Computed values

Q: What does r²SCAN give for Mn5Ge4O18 (C2/m)?
A: The unit cell volume is 638.3 Å³ and the number of formula units Z is 2.

Task: estimate the r²SCAN result for BaAg2Au4 (I4/mmm).
Answer: unit cell volume 297.4 Å³ and number of formula units Z 2

Q: What does r²SCAN give for ThVB4 (Cmmm)?
A: The unit cell volume (Z = 4) is 264.7 Å³.

Task: estimate the HSE06+D3 result for HfSe3 (P2_1/m).
Answer: unit cell volume (Z = 2) 189.6 Å³

Task: estimate the DFT-LDA result for Ti3ZnO (P6_3/mmc).
Answer: unit cell volume (Z = 2) 129.1 Å³ and volume per atom 12.91 Å³

Q: What does r2SCAN+D3(BJ)-ATM give for LaZrBiO6 (P312)?
A: The unit cell volume is 136.3 Å³ and the number of atoms in the cell is 9.

Q: What does HSE give for ordered K0.5Na0.5GaO2 (Pc)?
A: The unit cell volume is 231.8 Å³, the number of atoms in the cell is 16 and the volume per atom is 14.49 Å³.

Q: What does GGA-PBEsol give for AgCu2Sn (Pmn2_1)?
A: The unit cell volume is 122.9 Å³ and the number of formula units Z is 2.